DFT results

We ran r²SCAN on Lu2OsPd [P4/mmm, No. 123] and found that its permittivity at 633 nm (ε1) is 0.67 and its permittivity at 633 nm (ε2) is 20.
We ran r2SCAN+rVV10 on YCBr [C2/m, No. 12] and found that its permittivity at 633 nm (ε1) is 1.6 and its permittivity at 633 nm (ε2) is 0.48.